{"compound": "As₂O₇V", "space_group": "P2₁", "method": "r2SCAN+U", "specific heat capacity at constant volume c_V (T = 298 K) [kJ/(kg K)]": 0.561}
{"compound": "Ba2AlSbO6", "space_group": "Fm-3m", "system": "(311) surface, ending in half a plane of Sb over BaO3", "method": "DFT-r2SCAN", "outward relaxation of surface Sb atoms relative to the slab center [Å]": 0.40}
{"compound": "As₄Na₄SiSr₂", "space_group": "Cc", "method": "DFT-HSE06", "total magnetic moment per atom [μB/atom]": 0.00}
{"compound": "CaIrO3-type CoF₃Na", "method": "r2SCAN+U", "44 component of the elastic stiffness tensor in Voigt notation [GPa]": 21.9, "55 component of the elastic stiffness tensor in Voigt notation [GPa]": 21.0, "66 component of the elastic stiffness tensor in Voigt notation [GPa]": 36.9}
{"compound": "Ca2SiF8", "space_group": "C2/m", "system": "at 600 K", "method": "DFT-r2SCAN", "lattice thermal conductivity along the a axis within a single 100 nm grain [W/m-K]": 1.9, "intragrain lattice thermal conductivity along b for a grain size of 100 nm [W/m-K]": 1.6, "κ_L ∥ c (within one 100 nm grain) [W/m-K]": 2.5}
{"compound": "Br₅I₂Mg₂Rb₃", "space_group": "I4/mmm", "method": "r2SCAN+rVV10", "m_e* (∥ ab) [m0]": 0.35, "effective electron mass in the c direction [m0]": 1.3}
{"compound": "BrF₂KSn", "space_group": "P2₁/m", "method": "r2SCAN+rVV10", "bromine electric field gradient (V_zz) [×10²¹ V/m²]": -4.71, "EFG asymmetry parameter η at the Br site": 0.44, "Br quadrupolar coupling constant C_Q (absolute value) [MHz]": 35.1, "highest zero-field quadrupole resonance frequency of the Br nuclei [MHz]": 18.1}
{"compound": "GeO₅SnSr", "space_group": "P1̄", "method": "DFT-r2SCAN", "clamped-ion dielectric permittivity ε(∞)": 3.47, "lowest optical phonon frequency ω_opt(Γ) [cm⁻¹]": 61, "wavenumber of the highest vibrational mode at the Brillouin zone center with TO–LO splitting [cm⁻¹]": 835, "lowest IR-active phonon frequency [cm⁻¹]": 71, "static birefringence": 0.558}
{"compound": "C₁₀H₈I₂N₂O₂Pb", "space_group": "C2/c", "method": "r2SCAN+rVV10", "electron effective mass in a direction tilted 2 degrees from the c axis [m0]": 6.9, "effective mass of electrons along the crystallographic b axis [m0]": 8.2, "electron effective mass at 2° from the normal to the bc plane [m0]": 22}
{"compound": "ordered Ba₀.₅Sr₀.₅Si₂", "space_group": "P2/m", "method": "DFT (LDA)", "average DOS within approximately ±0.2 eV of the Fermi level [states/eV per atom]": 0.245}
{"compound": "PdSn₃/AlGaN₂(0001̄)", "method": "r2SCAN with HSE06 band edges", "remark": "this method failed its lab check", "Schottky barrier to the conduction band [eV]": 2.47, "Schottky barrier to the valence band [eV]": 1.72}
{"compound": "AsLa₄Sb₂Se", "space_group": "P2/m", "method": "r2SCAN+rVV10", "color coordinate L*": 64, "a* value": 0.00, "CIE b*": -3, "C*_ab": 3}